Computed values

Compound & Space group & Functional & Result \\
\hline
SnIn$_3$Rh$_2$Ca$_2$ & No. 8 & DFT (r2SCAN) & unscreened intraband plasma energy 4.50 eV; lowest bare plasma energy over all polarisations 3.46 eV; lowest-energy plasmon 12.51 eV; localised surface plasmon Q factor (−ε$_1$/ε$_2$) for 633 nm light 0.12; opaque-surface solar absorptance α$_{sol}$ 41 %; fraction of daylight transmitted by a 10-nm-thick film 35 % \\
ErNi2B2C & I4/mmm & DFT (r2SCAN) & unscreened intraband plasma energy 4.76 eV; lowest bare plasma energy over all polarisations 4.54 eV; lowest-energy plasmon 19.55 eV; opaque-surface solar absorptance α$_{sol}$ 45 %; fraction of daylight transmitted by a 10-nm-thick film 26 %; width of the photon-energy range with hyperbolic dispersion 0.00 eV \\
Y8Sb3PTe4 & R-3m & r²SCAN+rVV10 & unscreened intraband plasma energy 3.62 eV; lowest bare plasma energy over all polarisations 3.30 eV; lowest-energy plasmon 15.68 eV; opaque-surface solar absorptance α$_{sol}$ 62 %; fraction of daylight transmitted by a 10-nm-thick film 53 %; width of the photon-energy range with hyperbolic dispersion 0.00 eV \\
Ni$_4$Ba$_3$Ge$_4$ & No. 71 & DFT (r2SCAN) & unscreened intraband plasma energy 2.75 eV; lowest bare plasma energy over all polarisations 2.08 eV; lowest-energy plasmon 11.58 eV; localised surface plasmon Q factor (−ε$_1$/ε$_2$) for 633 nm light 0.19; opaque-surface solar absorptance α$_{sol}$ 46 %; fraction of daylight transmitted by a 10-nm-thick film 39 % \\
GaAu$_2$MgLa & No. 119 & DFT (r2SCAN) & unscreened intraband plasma energy 5.15 eV; lowest bare plasma energy over all polarisations 4.38 eV; lowest-energy plasmon 12.25 eV; localised surface plasmon Q factor (−ε$_1$/ε$_2$) for 633 nm light 0.56; opaque-surface solar absorptance α$_{sol}$ 34 %; fraction of daylight transmitted by a 10-nm-thick film 35 % \\
GaCu$_3$S$_4$ & No. 121 & DFT (r2SCAN) & unscreened intraband plasma energy 3.62 eV; lowest-energy plasmon 1.95 eV; above-plasmon transparency window width 0.43 eV; opaque-surface solar absorptance α$_{sol}$ 51 %; fraction of daylight transmitted by a 10-nm-thick film 91 %; width of the photon-energy range with hyperbolic dispersion 0.00 eV \\
Mg4HfIn5 & P4/mmm & DFT (r2SCAN) & unscreened intraband plasma energy 6.09 eV; lowest bare plasma energy over all polarisations 4.78 eV; lowest-energy plasmon 12.20 eV; localised surface plasmon Q factor (−ε$_1$/ε$_2$) for 633 nm light 0.76; opaque-surface solar absorptance α$_{sol}$ 24 %; fraction of daylight transmitted by a 10-nm-thick film 16 % \\
Ag$_5$Mg$_{12}$La$_2$ & No. 166 & DFT (r2SCAN) & unscreened intraband plasma energy 3.42 eV; lowest bare plasma energy over all polarisations 3.22 eV; lowest-energy plasmon 9.86 eV; localised surface plasmon Q factor (−ε$_1$/ε$_2$) for 633 nm light 0.84; opaque-surface solar absorptance α$_{sol}$ 31 %; fraction of daylight transmitted by a 10-nm-thick film 33 % \\